DFT results

formula	symmetry	case	functional	remark	result
Sr2VO4Cl(100) slab	Pbcm	Cl termination above Sr, from the bulk band edges	HSE	-	surface ionization potential (IP) 7.66 eV
KNOF2(100) slab	Pnma	13.8 Å slab	GGA-PBEsol	-	surface ionization potential (IP) 6.76 eV
calcium carbonate (CaCO3)	P-1	(-111) surface plane, 2 O termination above O, from the bulk band edges	r²SCAN	-	surface ionization potential (IP) 6.20 eV
ZnInAlO4(110) slab	Cmcm	-	r²SCAN	-	surface ionization potential (IP) 6.40 eV
Cd2Si2AsP3(001) slab	C2	half a plane of As termination above Cd, from the bulk band edges	r²SCAN	-	surface ionization potential (IP) 4.94 eV
InGa2As2Sb(100) slab	Imm2	4.2 Å slab	GGA-PBEsol	-	surface ionization potential (IP) 5.05 eV
Ca2HfSnN4	P2/m	(111) surface, ending in 2 N over Ca2HfSn, from the bulk band edges	r²SCAN	-	surface ionization potential (IP) 3.79 eV
K2CuBi	Cmcm	(100) surface	r²SCAN+rVV10	-	surface ionization potential (IP) 1.94 eV
La2MgIrO6(11-3) slab	P21/c	O termination above 3 O, from the bulk band edges	HSE	-	surface ionization potential (IP) 5.15 eV
AgPtGaO4	Imma	(101) surface, ending in half a plane of Ga over Ag, from the bulk band edges	HSE	-	surface ionization potential (IP) 5.71 eV
disodium cyanamide (Na2CN2)	C2/m	(100) surface plane, 11.8 Å slab	r²SCAN	-	surface ionization potential (IP) 4.23 eV
TlBi2Cl7	P-1	(010) surface, ending in Cl over Cl and Cl, from the bulk band edges	r²SCAN+rVV10	-	surface ionization potential (IP) 7.55 eV
zinc metaborate (ZnB2O4)	C2/c	(010) surface plane, Zn termination above 2 O, from the bulk band edges	r²SCAN	-	surface ionization potential (IP) 7.15 eV
HgCdTe2(010) slab	Pmn21	CdTe termination above CdTe, from the bulk band edges	HSE	-	surface ionization potential (IP) 5.53 eV
MgCdZn2Te4(11-20) slab	P3m1	11.0 Å slab	HSE	-	surface ionization potential (IP) 5.95 eV
M'-type yttrium tantalate(11-1) slab	-	O termination above 2 O, from the bulk band edges	r²SCAN	-	surface ionization potential (IP) 7.51 eV
AgCdGaSe3(110) slab	I-42d	-	r²SCAN	-	surface ionization potential (IP) 5.91 eV
Ba2BiAlS5	Cmc21	(130) surface, ending in S over 2 S and S, from the bulk band edges	r²SCAN+rVV10	-	surface ionization potential (IP) 5.85 eV
YSc3O6(111) slab	Ia-3	3 O termination above 6 O, from the bulk band edges	r²SCAN	-	surface ionization potential (IP) 6.43 eV
BaMgCoF6(111) slab	C2/c	F termination above F and Mg, from the bulk band edges	r²SCAN+U	-	surface ionization potential (IP) 6.33 eV
strontianite (strontium carbonate)	-	(001) surface plane, SrO termination above 2 O, from the bulk band edges	r²SCAN	-	surface ionization potential (IP) 4.92 eV
Cu2BeSnSe4	I-4	(103) surface, ending in Se over Be, from the bulk band edges	HSE	-	surface ionization potential (IP) 5.70 eV
CaMgP2Se6	R3	ultrathin sheet, 2-layer slab	r²SCAN+rVV10	-	surface ionization potential (IP) 6.50 eV
Sr3ZnCoO6(001) slab	C2/c	O termination above Co, from the bulk band edges	HSE	-	surface ionization potential (IP) 7.04 eV
bismuth selenobromide (BiSeBr)	Pnma	(001) surface plane, Br termination above Bi, from the bulk band edges	HSE	-	surface ionization potential (IP) 6.95 eV
BaSrCuO3	C2/m	(001) surface, ending in Ba over O, from the bulk band edges	HSE	The ionisation energy lies outside the usual range, so it may be wrong	surface ionization potential (IP) 2.51 eV
SrCa2O3(10-12) slab	P-3m1	-	r²SCAN	-	surface ionization potential (IP) 4.01 eV
Ba2VO4	P21/c	(010) surface, ending in half a plane of Ba2O2 over Ba, from the bulk band edges	r²SCAN+U	The ionisation energy lies outside the usual range, so it may be wrong	surface ionization potential (IP) 1.40 eV
Mg2Ga2S5	-	ultrathin sheet, bilayer, one layer rotated by 180°, S directly above S	MS0	-	ionization potential (IP) 5.77 eV
zinc hexafluorostannate (ZnSnF6)	R-3	(01-12) surface plane, half a plane of F termination above 2 F and ZnSn, from the bulk band edges	HSE	-	surface ionization potential (IP) 11.95 eV
CaReO4Cl·2H2O(001) slab	Cmcm	O termination above CaReO2Cl, from the bulk band edges	r²SCAN	-	surface ionization potential (IP) 7.45 eV
BaMn2P2(103) slab	I4/mmm	Mn termination above P, from the bulk band edges	r²SCAN	-	surface ionization potential (IP) 3.47 eV